First-principles data

When Heusler Co₂FeGe (space group #225) is calculated with r2SCAN meta-GGA, the calculated E_gap is 0.0 eV. We ran r2SCAN meta-GGA on B31 RhSi and found that its CIELAB lightness L* is 72, its color coordinate a* is 0.00, its CIELAB b* (+ yellow, − blue) is -6 and its C* (CIELAB color) is 6. We ran r2SCAN + SOC on RbNaInF5 (space group C2/c) and found that its r2SCAN gap with SOC is 5.88 eV. We ran r2SCAN meta-GGA on Ti7Al (space group P-6m2) and found that its net magnetization is 0.0 μB/atom. When holes in LiNiH3 (space group Pm-3m) is calculated with r2SCAN + SOC (remark: The undoped crystal's own electrons and holes change the coefficient by 10 μV/K or more up to 10²¹ per cm³ at 300 K, up to 10²¹ at 600 K and up to 10²¹ at 900 K, and the second set's often at heavier doping and lower temperature too. Those values, of which some even have their sign reversed, hang on the overlap, and on giving electrons and holes the same relaxation time. r2SCAN can close a real gap. HSE06 gives these bands no gap), the thermopower S with 1e+18 carriers/cm³ at 600 K is -4 uV/K, the thermopower S with 1e+19 carriers/cm³ at 600 K is -4 uV/K, the thermopower S with 1e+20 carriers/cm³ at 600 K is -4 uV/K and the thermopower S with 1e+21 carriers/cm³ at 600 K is -4 uV/K. When Sr₂BiO₄ (space group #55) is calculated with r2SCAN meta-GGA, the net magnetization is 0.0 μB/atom. We ran r2SCAN+rVV10 on Ba₂SrB₂S₆ (space group #12) and found that its hole effective mass along b is 0.47 m0, its hole effective mass at 2° from the a axis is 1.0 m0 and its effective mass of holes at 2° to the ab-plane normal is 9.2 m0. When a V_Ga-Si_Ga pair in zinc-blende GaAs is calculated with HSE06 hybrid DFT, the E(−/0) - E_VBM is 0.25 eV, the E_CBM - E(−/0) is 1.10 eV, the E(2−/−) - E_VBM is 0.48 eV and the E_CBM - E(2−/−) is 0.87 eV. We ran r2SCAN+rVV10 on Nb₄O₅(100) deposited on cubic C(111) and found that its d_min (film–substrate) is 2.13 Å. We ran GGA-PBEsol on Cd₃HgS₃Se (space group #123) and found that its C33 is 144.6 GPa, its C44 is 28.94 GPa, its VRH Poisson's ratio is 0.319, its vL (polycrystal) is 4.166 km s⁻¹, its aggregate shear-wave velocity VS is 2.146 km s⁻¹ and its Debye temperature ΘD from the average sound velocity is 261.0 K. When the (010) surface of Mn2Fe3Ga3 (space group Pmmm) (ending in Fe2Ga2 over Mn2FeGa and, on the other side, ending in Mn2FeGa over Fe2Ga2) is calculated with r2SCAN meta-GGA, the avg. surface energy γs is 1.67 J/m² and the mean tensile surface stress averaged over in-plane directions is 2.1 N/m. We ran HISS on BaTa2O6 (space group P-31m) (-1.5% biaxial strain in the (11-20) plane) and found that its calculated E_gap is 6.7 eV. In experiments on unstrained BaTa2O6 (orthorhombic), the band gap is 4.1 eV.